TmHg (Pm-3m, cubic) / DFT-HSE06 (remark: other calculations of this phase find no net moment) / total magnetic moment per formula unit: 1.57 μB
Li3CuO3 (P4_2/mnm, tetragonal) / DFT-r2SCAN / total magnetic moment: 0.00 μB/formula unit
SrCuTeO6 (P-31m, trigonal) / DFT-HSE06 (remark: another spin order may be lower) / total magnetic moment per formula unit: 0.57 μB
YHf2N2 (P-3m1) / DFT-r2SCAN / total spin moment: 0.42 μB per formula unit
TiCrS2 (P-3m1, trigonal) / DFT-PBE (remark: doubtful; other calculations of this phase find no net moment) / total spin moment per formula unit: 3.63 μB
MgRuIrO6 (P-31c) / DFT-r2SCAN / magnetic moment per formula unit: 1.0 μB
Sr2CoBON (P4/nmm, tetragonal) / r²SCAN+rVV10 (remark: the magnetic order is undecided) / magnetic moment: 1.00 μB per formula unit
Pb2TiRuO6 (P4/mmm) / DFT-PBEsol / magnetic moment: 0.21 μB per formula unit
Na2NiIrO4 (P2/m) / r²SCAN+U / total magnetic moment: 0.00 μB/formula unit
hexagonal gadolinium chloride / DFT-PBEsol / magnetic moment per formula unit: 7.0 μB
AmI2 (americium(II) iodide) (P2_1/c, monoclinic) / DFT-r2SCAN / net moment per formula unit: 7.00 μB
LaPd3Si2 (Imma, orthorhombic) / DFT-r2SCAN / magnetic moment: 0.25 μB/formula unit
HfRuNi4 (F-43m, cubic) / DFT-PBEsol / net magnetic moment per formula unit: 2.01 μB
KAlTe2 (I4/mcm, tetragonal) / DFT-HSE06 / magnetic moment: 0.00 μB/formula unit
La2GaN3 (C2/c, monoclinic) / DFT-r2SCAN / net magnetic moment: 0.00 μB/formula unit
KVCl3 (P63/mmc) / DFT-r2SCAN (remark: not the ground state) / total magnetic moment: 3.0 μB/formula unit